First-principles data

Crystal & Symmetry & Case & Method & Remark & Trap level Et − Ev (+/−) [eV] & Trap depth Ec − Et (+/−) [eV] \\
\hline
Al2SbAs & I-42d, No. 122 & O incorporated on the Sb sublattice & r2SCAN+rVV10 with HSE06 band edges & further charges may be stable & 0.92 & 0.91 \\